{"formula": "LiAlCl4", "sg": "P21/c", "xc": "r²SCAN", "frequency of the strongest IR mode [cm^-1]": 518, "intensity of the strongest IR band [km/mol]": 245, "total integrated IR intensity [km/mol]": 1487, "highest polar longitudinal optical phonon frequency [cm^-1]": 554}
{"formula": "GeSiTa2Y2", "sg": "P4mm, tetragonal", "xc": "r²SCAN", "imaginary part of the dielectric constant due to interband transitions at 3 eV": 16, "imaginary part of the dielectric constant due to interband transitions at 5 eV": 8.0}
{"formula": "Hf2(PO4)2(SeO4)", "sg": "Cc", "xc": "r²SCAN", "V/N [Å³ per atom]": 15.6}
{"formula": "O18Ru7Sr2", "sg": "P-1, triclinic", "xc": "r²SCAN", "bulk modulus K [GPa]": 129}
{"formula": "Cu2MgS3SeSi", "sg": "Cm, monoclinic", "case": "antisite sulfur on the selenium sublattice, at the defect's most favorable μ limit", "xc": "r2SCAN with HSE06 band edges", "formation energy in the 0 charge state with the Fermi level at the valence band maximum [eV]": -0.05, "formation energy in the -1 charge state with the Fermi level at the valence band maximum [eV]": 3.00, "formation energy in the -2 charge state with the Fermi level at the valence band maximum [eV]": 5.60}
{"formula": "MoMnIr2", "sg": "P4/mmm", "xc": "r²SCAN", "density of states at the Fermi level [per eV per atom]": 0.61}
{"formula": "ε-indium(II) selenide", "sg": "P-6m2, hexagonal", "case": "gallium interstitial", "xc": "a hydrogen-like model (on r2SCAN+rVV10's band mass)", "remark": "a hydrogen-like estimate", "depth of the defect donor level below the conduction band edge (DD-RSH-CAM functional) [eV]": 0.02, "depth of the deepest CTL from the closest band edge (DD-RSH-CAM functional) [eV]": 0.02}
{"formula": "AmCKO5", "sg": "P63/mmc, hexagonal", "xc": "r²SCAN", "electric field gradient (EFG) Vzz at potassium nuclei [×10²¹ V/m²]": -0.192, "EFG asymmetry parameter η at the K site": 0.67, "abs(CQ) for K [MHz]": 0.280, "highest-frequency K NQR line [MHz]": 0.150, "electric field gradient (EFG) Vzz at carbon nuclei [×10²¹ V/m²]": 2.95, "EFG asymmetry parameter η at the C site": 0.05}
{"formula": "Ta2RuB2", "sg": "P4/mbm", "xc": "r²SCAN", "density of states at the Fermi level [per eV per atom]": 0.35}
{"formula": "Ni2Y2Zn15", "sg": "R-3m, rhombohedral", "xc": "r²SCAN", "yttrium 4d occupation number per atom": 2.9, "normalized first moment of the occupied Y 4d projected density of states about EF [eV]": -2.13, "nickel 3d occupation number per atom": 9.1, "normalized first moment of the occupied Ni 3d projected density of states about EF [eV]": -1.47, "zinc 3d occupation number per atom": 10, "normalized first moment of the occupied Zn 3d projected density of states about EF [eV]": -7.72}
{"formula": "Mn3HgS4", "sg": "Pmm2", "xc": "r²SCAN", "remark": "not the ground state", "formation energy [eV/atom]": -0.84}
{"formula": "C22H30N2O12", "sg": "P-1, triclinic", "xc": "HSE06", "calculated Eg [eV]": 3.86}
{"formula": "AgPd5Si", "sg": "P4/mmm, tetragonal", "xc": "r²SCAN", "unscreened Drude plasma energy [eV]": 5.36, "lowest principal unscreened plasma frequency [eV]": 4.67, "LSPR quality factor −ε′/ε″ (λ = 633 nm)": 0.31, "solar absorptance of an opaque sample [%]": 37, "luminous transmittance of a 10 nm thick film [%]": 27, "bandwidth of hyperbolic dispersion [eV]": 0.00}
{"formula": "Al2BaO6Sn", "sg": "R-3, rhombohedral", "xc": "HSE06", "calculated Eg [eV]": 5.30}
{"formula": "La2O9Si3", "sg": "C2/m, monoclinic", "xc": "r²SCAN", "elastic modulus c44 [GPa]": 74.3, "elastic modulus c55 [GPa]": 91.4, "elastic modulus c66 [GPa]": 94.4, "elastic modulus c15 [GPa]": -34.4, "elastic modulus c25 [GPa]": -1.0, "elastic modulus c35 [GPa]": -19.4}
{"formula": "CaIn2O4", "sg": "Fd-3m", "case": "Ca on In's site, in the growth that favours it most", "xc": "r2SCAN with HSE06 band edges", "remark": "further charges may be stable", "formation energy with the Fermi level at midgap [eV]": 1.10}